Computed values

Compound & Symmetry & Method & E$_{form}$ [eV/atom] \\
\hline
CaRh$_3$Ge$_2$ & #191 & DFT (r2SCAN) & -0.76 \\
Rb$_3$DyCl$_6$ & #14 & r2SCAN+rVV10 & -2.51 \\